DFT results

formula, symmetry, case, method, remark, result
Ca2ZnAl2, Immm, -, r²SCAN, -, mean Bader basin volume V_Bader of Ca 16.1 Å3; mean Bader basin volume V_Bader of Zn 31.1 Å3; mean Bader basin volume V_Bader of Al 27.9 Å3
palmierite-type Ba3V2O8, -, -, rev-vdW-DF2, -, formation energy from the elements -3.07 eV/atom
AgAl, P-3, "neutral Ag-on-Al antisite defect, 36-atom cell", HSE12, -, DOS near E_F (about ±0.4 eV) 0.188 states/eV per atom
orthorhombic NiGe, Pnma, "+1.6% biaxial strain in the (010) plane, other dimensions held", r²SCAN, -, wavenumber of the lowest-lying optical phonon at the Brillouin zone centre (negative if imaginary) 102.2 cm⁻¹
amorphous Ge49Se39S12, -, -, r²SCAN with HSE06's shift, "a learned potential made the glass; this method failed a lab check: Tauc gap, between like materials", theoretical Tauc gap 0.924 eV
Ni3Cu, R-3m, "(11-20) facet, 3.7 Å film", r²SCAN, -, DOS near E_F (about ±0.2 eV) 0.819 states/eV per atom; spin polarization P close to the Fermi level -64.33 %; largest on-site spin moment 0.873 μB
ordered In0.5Ga0.5N, Pmc2_1, electron trapped by its own lattice distortion, r²SCAN, no self-trapped carrier was found, E_ST 0.00 eV
DyScO2Se, P2_1/m, -, r²SCAN, 4f levels left out, energy above hull (E_hull) 0.0 meV per atom; D_calc 6.18 g/cm³
ZnSnSi2O6, C2/c, -, r²SCAN, -, bulk modulus B_0 80 GPa
Cd2SnAs4, Pnma, -, r²SCAN+rVV10, -, mean Bader basin volume V_Bader of Cd 22.1 Å3; mean Bader basin volume V_Bader of Sn 24.7 Å3; mean Bader basin volume V_Bader of As 27.9 Å3
MnIr3, Pm-3m, -, GGA-PBEsol, -, a-axis resistivity at 300 K 18 uOhm cm; c-axis resistivity at 300 K 24 uOhm cm
Mo5B2As, I4/mcm, -, r²SCAN, -, EFG V_zz (B) 0.59 ×10²¹ V/m²; B-site field-gradient asymmetry parameter 0.19; magnitude of C_Q(B) 0.576 MHz; highest B NQR frequency 0.290 MHz; EFG V_zz (As) 7.26 ×10²¹ V/m²; As-site field-gradient asymmetry parameter 0.00
LaRhGeO, P4/nmm, -, GAM, -, DOS near E_F (about ±0.2 eV) 0.283 states/eV per atom
CrMo2O8, P-3m1, on the lattice of WMo2O8, r²SCAN+rVV10, -, power reflection coefficient at 589 nm 12.95 %; refractive index at 589 nm 2.120; k (589 nm) 0.082; refractive index at 193 nm 1.633; k (193 nm) 0.851
Fe5Si3/Si(111) metal-semiconductor junction, -, -, r²SCAN with HSE06 band edges, -, barrier height Φ_Bn 0.51 eV; barrier height Φ_Bp 0.61 eV
NaAuSn, Pnma, -, r²SCAN, -, 450 nm reflectance 58 %; 550 nm reflectance 61 %; 633 nm reflectance 60 %; 650 nm reflectance 59 %